First-principles data

Compound	Symmetry	System	Theory	Result
TlNaO2	R-3m, No. 166	temperature: 300 K	r²SCAN	cubic forces at classical thermal displacements percent of harmonic 23; four phonon percent of heat carrying phonons scattering 10; tunnelling percent of conductivity 4
Mg5Zn3	I4/mmm	-	r²SCAN	electrons per atom (filled shells, Zn 3d) 10; band centre from the Fermi level (filled shells, Zn 3d) -7.61 eV